Simulation summary

At the r²SCAN shifted to the HSE06 gap level, HoAl₃(BO₃)₄ (holmium aluminum borate) (R32) (remark: 4f levels left out) shows a threshold energy for direct absorption of 1 per micrometer of 7.60 eV, a calculated absorption onset relative to the band gap of 0.07 eV, a threshold energy for direct absorption of 10 per micrometer of 8.26 eV, a direct contribution to the absorption coefficient at 589 nm of 0.00 per μm and an ideal solar cell efficiency η (thickness L = 0.5 μm, direct absorption) of 0.0 %.
At the r2SCAN level, a (001)-oriented Zr₄GeP surface (P4/mcc) (GeP-terminated, with 4 Zr beneath) shows a WF of 4.45 eV.
According to r2SCAN, cubic double perovskite barium zinc tungstate has an O 2p PDOS per atom integrated over occupied states of 5.1 and a DOS-weighted average of E − E_VBM over occupied O 2p states of -1.99 eV.
According to r2SCAN, a neutral thallium vacancy defect (Vac_Tl) in ScTlF₄ (C2/c) (Tl-rich limit) has a formation energy of the unrelaxed defect of 4.28 eV and a change in net magnetic moment of 1 μB.